Computed values

Formula & Space group & Functional & Result \\
\hline
ZnAuPtZr & F-43m & DFT (r2SCAN) & unit cell volume (Z = 4) 274.9 Å³ \\
RaSrAs6 & Cm & r2SCAN+rVV10 & unit cell volume (16 atoms) 434.9 Å³; volume per atom 27.18 Å³ \\
Ni2MoP3 & P-3m1 & DFT (r2SCAN) & unit cell volume 156.4 Å³; number of formula units Z 2 \\
ordered Cd2Sn0.5Si0.5O4 & P3m1 & DFT (r2SCAN) & unit cell volume (14 atoms) 198.8 Å³ \\
MgPdF6 & R-3 & DFT (LDA) & unit cell volume (hexagonal axes) 268.9 Å³; number of atoms in the cell 24 \\
GeSb2Se5 & P21/m & r2SCAN+rVV10 & unit cell volume 429.0 Å³; number of atoms in the cell 16 \\
ZrNpN2Te & P21/m & DFT (r2SCAN) & unit cell volume 196.9 Å³; number of formula units Z 2 \\
Mo5W2V & I4/mmm & DFT (r2SCAN) & unit cell volume (Z = 2) 246.7 Å³ \\
sodium iodide & Pm-3m & DFT-PBEsol & unit cell volume (Z = 1) 63.40 Å³; volume per atom 31.70 Å³ \\
LaAs2P3 & P21/m & DFT (r2SCAN) & unit cell volume 269.8 Å³; number of atoms in the cell 12; volume per atom 22.48 Å³ \\
GaAuU & P63/mmc & hybrid DFT (HSE06) & unit cell volume 118.5 Å³; number of atoms in the cell 6; volume per atom 19.75 Å³ \\
caesium orthovanadate & Imm2 & LAK & unit cell volume 386.6 Å³; number of atoms in the cell 16 \\